Calculated properties

With r²SCAN+rVV10, we obtain for BaTm2Te4 (Pnma, orthorhombic) a hole mass (along a) of 0.23 m_e, a hole mass (along c) of 0.91 m_e and a hole mass (along b) of 1.5 m_e.
Calculations on C11H18CdO10 (P-1, triclinic) with r²SCAN+rVV10 yield a hole mass (at 15° from the normal to the bc plane) of 14 m_e and a hole mass (at 14° from b) of 48 m_e.
With r²SCAN+U+rVV10, we obtain for LiCoBr3 (Ama2, orthorhombic) a hole mass (along a) of 1.0 m_e, a hole mass (along c) of 3.2 m_e and a hole mass (along b) of 19 m_e.
Calculations on CoSO4 (cobaltous sulfate) (I-4, tetragonal) with r²SCAN+U yield a hole mass (in the ab plane) of 4.0 m_e and a hole mass (along c) of 3.4 m_e.
With DFT-r2SCAN, we obtain for Mg3Nb6O11 (P-3m1, trigonal) a hole mass (in the ab plane) of 1.7 m_e and a hole mass (along c) of 4.0 m_e.
With DFT-r2SCAN, we obtain for Sr2BiGaO5 (Cmc21, orthorhombic) a hole mass (along a) of 2.1 m_e, a hole mass (along c) of 4.2 m_e and a hole mass (along b) of 44 m_e.
With DFT-r2SCAN, we obtain for Li2BeSiS4 (I-4, tetragonal) a hole mass (in the ab plane) of 1.5 m_e and a hole mass (along c) of 1.1 m_e.
With r²SCAN+U+rVV10, we obtain for Cs3VCl6 (P21/c, monoclinic) a hole mass (at 8° from a) of 16 m_e and a hole mass (along b) of 41 m_e.
With r²SCAN+rVV10, we obtain for RuBr4 (Cmmm) a hole mass (along c) of 2.4 m_e, a hole mass (along a) of 3.1 m_e and a hole mass (along b) of 9.5 m_e.
Calculations on MoTe2 (molybdenum(IV) telluride) (P63mc, hexagonal) with r²SCAN+rVV10 yield a hole mass (in the ab plane) of 1.4 m_e and a hole mass (along c) of 2.0 m_e.
With r²SCAN+rVV10, we obtain for CsPaBr6 (R-3m) a hole mass (in the ab plane) of 2.3 m_e and a hole mass (along c) of 2.0 m_e.
With DFT-r2SCAN, we obtain for Nd6WO12 (R-3, rhombohedral) a hole mass (in the ab plane) of 2.8 m_e and a hole mass (along c) of 9.9 m_e.
Calculations on Mg6ZnMnO8 (P4/mmm, tetragonal) with r²SCAN+U yield a hole mass (in the ab plane) of 2.0 m_e and a hole mass (along c) of 4.5 m_e.
With r²SCAN+rVV10, we obtain for NH4CH2NS2 (ammonium carbamodithioate) (Cc, monoclinic) a hole mass (at 8° from a) of 2.3 m_e, a hole mass (at 8° from the normal to the ab plane) of 5.4 m_e and a hole mass (along b) of 17 m_e.
With DFT-r2SCAN, we obtain for PdF2 (P3121) a hole mass (in the ab plane) of 5.2 m_e and a hole mass (along c) of 4.5 m_e.
Calculations on RbCrP2Se6S (C2, monoclinic) with r²SCAN+rVV10 yield a hole mass (along [101]) of 1.1 m_e, a hole mass (at 18° from [10−1]) of 7.3 m_e and a hole mass (along b) of 32 m_e.
Calculations on Na3ErBr6 (C2, monoclinic) with r²SCAN+rVV10 yield a hole mass (at 5° from the normal to the ab plane) of 1.2 m_e, a hole mass (at 5° from a) of 4.5 m_e and a hole mass (along b) of 6.4 m_e.
With r²SCAN+rVV10, we obtain for SrLaO2I (Cmcm, orthorhombic) a hole mass (along c) of 1.6 m_e, a hole mass (along a) of 1.7 m_e and a hole mass (along b) of 26 m_e.
With r²SCAN+rVV10, we obtain for Na5BiSe4 (Immm, orthorhombic) a hole mass (along a) of 0.50 m_e and a hole mass (along b) of 0.79 m_e.
With r²SCAN+U, we obtain for Zn2V3O8 (P-1) a hole mass (at 36° from the normal to the bc plane) of 2.7 m_e, a hole mass (at 15° from the normal to the ab plane) of 3.4 m_e and a hole mass (at 37° from a) of 26 m_e.
With r²SCAN+rVV10, we obtain for BiHg4Se2Cl5 (P21/c, monoclinic) a hole mass (at 9° from the normal to the bc plane) of 0.69 m_e, a hole mass (at 9° from c) of 2.9 m_e and a hole mass (along b) of 3.0 m_e.
Calculations on LiFePO4 (lithium iron(II) phosphate) (Cmcm, orthorhombic) with r²SCAN+U yield a hole mass (along a) of 4.8 m_e and a hole mass (along c) of 10 m_e.